Hf2ZrS6, sheet by GGA-PBEsol => hole eff. mass (directional harmonic avg.) 0.241 m_0
InAl2P2As (I-4m2), on the lattice of InAl2P2Sb by GGA-PBEsol => hole eff. mass (directional harmonic avg.) 0.199 m_0